Calculated properties

At the PBEsol level, SnO2 (P3221) shows a unit-cell volume of 148.1 Å³ and a number of atoms in the cell of 9.

At the LDA level, Ag1 Cl3 Zn1 (No. 36) shows a unit-cell volume (20 atoms) of 419.5 Å³.

At the PBEsol level, Cd2 Mg1 (No. 69) shows a unit-cell volume (Z = 4) of 248.0 Å³.

At the SevenNet-0 (machine-learned potential) level, Bi1 Na1 O8 Ti4 (No. 160) shows a unit-cell volume (hexagonal axes, 42 atoms) of 518.9 Å³.

According to MACE-MPA-0 (machine-learned potential), Ge1 Si1 (No. 166) has a unit-cell volume (hexagonal axes, 12 atoms) of 260.2 Å³ and a volume per atom of 21.69 Å³.

According to PET-MAD-S 1.6+D3(BJ) (machine-learned potential), elpasolite Cs₂AgInCl₆ has a unit-cell volume (Z = 4) of 1142 Å³.

According to PBE, GdPd7Si (F-43m) has a unit-cell volume (36 atoms) of 613.1 Å³.

At the BEEF-vdW level, Al3 Cu3 Nb1 Ti1 (No. 99) shows a unit-cell volume (Z = 1) of 119.5 Å³.

According to AM05, Cd2SnO4 (Pbam) has a unit-cell volume (Z = 2) of 177.5 Å³.

At the PET-OMat-S (machine-learned potential) level, Al4N3P (Cm) shows a unit-cell volume of 205.6 Å³, a number of atoms in the cell of 16 and a volume per atom of 12.85 Å³.

According to r2SCAN, Sc3Sb4 (P4/nmm) has a unit-cell volume of 356.7 Å³ and a number of atoms in the cell of 14.

According to vdW-DF-cx, spinel Si₃N₄ has a unit-cell volume of 473.0 Å³ and a number of formula units Z of 8.